Calculated properties

tavorite lithium iron fluorosulphate in P-1, #2 | r2SCAN+U | hull distance: 9 meV per atom | crystal density: 3.23 g/cm³ [experimental value: density 3.23 g/cm³ (triclinic)]
C54 titanium digermanide in Fddd, #70, +0.5% biaxial strain in the (010) plane | r2SCAN+SOC | electronic DOS in a window of about ±0.2 eV centered on the Fermi energy: 0.339 states/eV per atom | energy relative to the unstrained structure: 0.907 meV per atom | mean biaxial stress (tension positive): 1.753 GPa
SrBiF7 in P2_1/m, #11, p-type conduction | r2SCAN+SOC (remark: The holes are so heavy that they may hop rather than move in bands, which the calculation assumes) | maximum PF/τ at 300 K: 7.7 ×10¹⁰ W/(m K² s) | maximum PF/τ at 600 K: 12 ×10¹⁰ W/(m K² s) | maximum PF/τ at 900 K: 12 ×10¹⁰ W/(m K² s)
tetragonal GeO2 (100)/LiB3O5 (100) stack | r2SCAN+rVV10 with HSE06 band edges | valence band step from the substrate to the film: 0.62 eV | conduction band step from the substrate to the film: -4.05 eV
ordered Ba3Sb1.5As0.5 in P2_1/c, #14 | r2SCAN+rVV10 | slope of E_g versus pressure: -0.5 meV/GPa | computed band gap volume deformation potential: 0.01 eV | computed volume deformation potential of the minimum direct band gap: 0.01 eV | bulk modulus: 23.9 GPa
Ca2NiIr4Ge3 in P-4m2 | DFT-r2SCAN | magnetization: 0.020 T | spin polarization at E_F: -14 %
CaSr3S4 in P4/mmm | DFT (LDA) | θ_D from elastic constants: 368.6 K
ThCr2Si2-type SrCo2Si2 | DFT-r2SCAN | magnetic moment per atom: 0.00 μB per atom
C2N2S3 in Pnma, #62, at 2 GPa | rev-vdW-DF2 | m_h* (harmonic average over directions): 2.277 m₀
Ba3BP3O12 in Ibca, #73, at 300 K | DFT-r2SCAN | lattice contribution to the thermal conductivity along a within one grain of size 100 nm: 1.0 W/m·K | phonon thermal conductivity in the b direction inside one 100 nm grain: 0.80 W/m·K | c-axis κ_ph within one 100 nm crystallite: 0.65 W/m·K
Ti2PSe2, atomically thin sheet | DFT-r2SCAN | electronic DOS in a window of about ±0.2 eV centered on the Fermi energy: 0.385 states/eV per atom
glassy Zn0.5Ge0.26In0.13Sn0.11O1.435 | r2SCAN+rVV10 (remark: a learned potential made the glass) | 300 K min. thermal conductivity (Cahill-Pohl): 0.94 W/m·K | high-temperature limit of the Cahill-Pohl minimum thermal conductivity: 1.0 W/m·K | longitudinal acoustic velocity: 5.01 km s⁻¹ | shear wave velocity: 2.54 km s⁻¹
Ba3Mg4In2 in C2/m, #12 | DFT-r2SCAN | average Ba Bader charge: 1.08 e | average In Bader charge: -2.18 e
Ga2HfCl4F2 in C2/m, #12 | DFT-HSE06 | computed bandgap energy: 4.25 eV
ordered ZnIn1.5Ga4.5 in Immm, #71 | DFT-r2SCAN | first-neighbor distance r(Ga–Ga): 2.58 Å | Zn–Ga nearest-neighbor distance: 2.68 Å | In–Ga nearest-neighbor distance: 3.07 Å
ZnIn2Se4 in P3m1 | r2SCAN+rVV10 shifted to the HSE06 gap | computed energy difference ΔE (absorption onset minus band gap): 0.07 eV | photon energy at which the direct absorption coefficient reaches 10 μm⁻¹: 2.10 eV | α_dir(589 nm): 10 per μm | maximum theoretical PV efficiency for a 0.5-micrometer-thick absorber (direct absorption only): 20.0 %
TiRe4N3 in P-6m2, #187 | DFT-r2SCAN | crystal density: 15.84 g/cm³ | E_compound − E_competing phases: 53 meV per atom | cohesive energy E_c: 6.67 eV/atom | D(E_F): 0.23 per eV per atom
La3CuAl4 in Pmmn | DFT-r2SCAN | ρ × λ (worst axis): 47.8 ×10⁻¹⁶ Ω m²
NaAuUS3 in Cmcm, #63 | DFT-r2SCAN | electron effective mass along [100]: 2.1 m₀ | m_e* along c: 2.3 m₀ | electron effective mass along [010]: 24 m₀
Co2WSi2 in Fmmm | DFT-PBEsol | bulk modulus B: 244 GPa
CrMnFeSi in F-43m | r2SCAN+SOC | m_L(Cr) with spins along the a direction: -0.007 μB | m_L(Mn) with spins along the a direction: 0.013 μB | m_L(Fe) with spins along the a direction: -0.011 μB
hexagonal BN (0001) deposited on BaMg2Sb2 (0001) | r2SCAN+rVV10 | W_sep: 0.388 J/m2 | minimum distance across the interface d_min: 2.62 Å | interface dipole barrier: -1.19 eV
La2FeInO6 in P2_1/c, #14 | r2SCAN+U | electron mass 4° off the ab-plane normal: 23 m₀ | electron effective mass along [010]: 26 m₀ | m_e* at 4° from a: 28 m₀
Cu2AlBr6 in Ibam | r2SCAN+rVV10 | ΔE_f: -0.74 eV/atom
ilmenite-type sodium niobium oxide | Boltzmann equation in r2SCAN+rVV10 | coherence fraction κ_C/(κ_P + κ_C) at 300 K from r2SCAN BTE calculations: 6.46 % | ratio of maximum to minimum directional lattice thermal conductivity at 300 K from the Boltzmann transport equation with the r2SCAN functional: 2.03 | r2SCAN BTE phonon thermal conductivity κ_ph in the direction of poorest heat conduction at 300 K: 3.32 W/m·K | mean phonon Γ/ω at 300 K (r2SCAN BTE): 2.41 % | r²SCAN+rVV10 κ_l,avg at T = 300 K: 5.61 W/m·K
YBi2IrO8 in Cmmm, #65 | DFT-r2SCAN | magnetic moment per atom: 0.00 μB per atom
Zr2TaTe6 in C2/m | r2SCAN+rVV10 | Fermi-level DOS projected onto Zr 4d orbitals (per eV per Zr atom): 0.61 | Fermi-level DOS projected onto Ta 5d orbitals (per eV per Ta atom): 1.08 | Fermi-level DOS projected onto Te 5s orbitals (per eV per Te atom): 0.008 | Fermi-level DOS projected onto Te 5p orbitals (per eV per Te atom): 0.18
SrPd2Ga5 in Immm | DFT-r2SCAN | phonon energy at which the cumulative resistivity at 77 K reaches 50% of its total: 7.7 meV
Bi3O2(PO4)2 in P-1, #2 | r2SCAN shifted to the HSE06 gap | computed energy difference ΔE (absorption onset minus band gap): 0.01 eV | photon energy at which the direct absorption coefficient reaches 10 μm⁻¹: 1.23 eV | α_dir(589 nm): 19 per μm | maximum theoretical PV efficiency for a 0.5-micrometer-thick absorber (direct absorption only): 31.6 %
NaAgLiRhH6 in P3m1, #156 | OFR2 | m_h* (harmonic average over directions): 0.804 m₀
C7H6K3N3O4PbS3 in P2_1/m, #11 | r2SCAN+rVV10 | average K Bader charge: 0.88 e | average Pb Bader charge: 1.38 e | average C Bader charge: 0.68 e | average O Bader charge: -1.29 e | average N Bader charge: -1.43 e | average H Bader charge: 0.06 e
ordered Hg0.25Zn0.75Se0.25Te0.25S0.5 in Pmm2, #25 | Stillinger-Weber (force field) | V/N: 23.9 A^3/atom